According to PET-OMat-S+D3(BJ) (machine-learned potential), CsScCl₄ in P4₂/nmc has a unit-cell volume (12 atoms) of 445.6 Å³.
According to DFT (PBEsol), CdZnSeTe in P3m1 has a unit-cell volume of 112.3 Å³ and a number of atoms in the cell of 4.
According to AM05, Ge₂Si in I4/mmm has a unit-cell volume (Z = 2) of 103.2 Å³.
At the DFT (r2SCAN) level, RuSi in P21/c shows a unit-cell volume of 103.3 Å³, a number of formula units Z of 4 and a volume per atom of 12.91 Å³.
According to MACE-MPA-0 (machine-learned potential), Sc2ZnSnO6 in P-6m2 has a unit-cell volume of 125.2 Å³ and a number of atoms in the cell of 10.
At the DFT (r2SCAN) level, BaCoZn₃ in Pm-3m shows a unit-cell volume of 105.3 Å³ and a number of atoms in the cell of 5.
At the DFT (PBE) level, LiTlSe2 in I-42d shows a unit-cell volume (Z = 4) of 451.4 Å³ and a volume per atom of 28.21 Å³.
At the DFT (r2SCAN) level, Zn₂Ti₅N₃ in R-3m shows a unit-cell volume (hexagonal axes) of 369.9 Å³, a number of atoms in the cell of 30 and a volume per atom of 12.33 Å³.